{"compound": "monoclinic silver tin arsenide (AgSn₂As₃)", "space_group": "Cc, #9", "method": "HSE06", "calculated band-gap energy [eV]": 0.00}
{"compound": "triclinic C₁₅H₁₃NO₇S", "space_group": "P1̄, #2", "method": "HSE06", "calculated band-gap energy [eV]": 3.10}
{"compound": "monoclinic scandium bismuth oxide (Sc₂Bi₄O₉)", "space_group": "C2/m, #12", "method": "HSE12s", "calculated band-gap energy [eV]": 1.72}
{"compound": "orthorhombic K₂CaCdBiSb", "space_group": "I2₁2₁2₁, #24", "method": "mBJ", "calculated band-gap energy [eV]": 1.21}
{"compound": "CaMg2S3", "space_group": "Immm", "method": "r²SCAN", "calculated band-gap energy [eV]": 3.54}
{"compound": "Y2Pt3Pd3", "space_group": "Pmmm", "method": "HSE06", "calculated band-gap energy [eV]": 0.00}
{"compound": "monoclinic cadmium mercury selenide (CdHgSe₂)", "space_group": "Cm, #8", "system": "+1.5% (001) biaxial strain", "method": "HSE06", "calculated band-gap energy [eV]": 0.59}
{"compound": "PbThTe3", "space_group": "P21/m", "method": "HSE06", "calculated band-gap energy [eV]": 1.12}
{"compound": "Cu4MgCd3Bi4", "space_group": "P-43m", "method": "vdW-DF3-opt1", "calculated band-gap energy [eV]": 0.00}
{"compound": "rhombohedral Ca₂CuO₂Cl", "space_group": "R3̄m, #166", "method": "HSE06", "calculated band-gap energy [eV]": 4.21}
{"compound": "monoclinic niobium vanadium iridium germanide (NbVIr₂Ge₂)", "space_group": "Pm, #6", "method": "HSE06", "calculated band-gap energy [eV]": 1.15}
{"compound": "triclinic PbCoHBP₂O₉", "space_group": "P1̄, #2", "method": "HSE06", "calculated band-gap energy [eV]": 4.96}
{"compound": "rhombohedral sodium bismuth protactinium sulfide (NaBi₂PaS₆)", "space_group": "R3, #146", "method": "HSE06", "calculated band-gap energy [eV]": 2.41}
{"compound": "tetragonal copper nickel silicide (Cu₂NiSi)", "space_group": "I4̄m2, #119", "method": "HSE06", "calculated band-gap energy [eV]": 0.00}
{"compound": "monoclinic francium lithium chloride (Fr₂Li₃Cl₅)", "space_group": "C2/m, #12", "method": "DD-r²SCANH", "calculated band-gap energy [eV]": 8.08}
{"compound": "monoclinic Cd₃ZnS₃Te(0 1 0) surface", "space_group": "Cm, #8", "system": "thickness t = 10.3 Å", "method": "HSE06", "calculated band-gap energy [eV]": 2.46}